Computed values

At the DFT (r2SCAN) level, NbNi3 (R-3m) shows a volume of the conventional unit cell (hexagonal axes) of 434.6 Å³ and a number of formula units Z of 9.